Computed values

BaWP3 [C2/m] was studied in DFT-r2SCAN, where its unit cell volume equals 513.8 Å³ and its number of atoms in the cell equals 20.
Within DFT-r2SCAN, NiIr2 [Cm, monoclinic] is found to have a unit cell volume of 159.5 Å³, a number of formula units Z of 4 and a volume per atom of 13.29 Å³.